DFT results

With r2SCAN, we obtain for Ba$_3$Zn$_2$In$_3$ (space group Cmcm, orthorhombic) an energy above hull (E$_{hull}$) of 42 meV atom⁻¹, an atomisation energy per atom of 2.48 eV per atom, a DOS(E$_F$) of 0.54 per eV per atom, an unrenormalized Sommerfeld coefficient γ$_0$ of 10.24 mJ/(mol K²) and a density of 5.65 g/cm³.